Calculated properties

formula & space group & method & cell volume (hexagonal axes) [Å³] & number of atoms in the cell & volume per atom [Å³] \\
\hline
Ba$_2$GeIn$_3$ & No. 166 & AM05 & 509.7 & 18 & 28.32 \\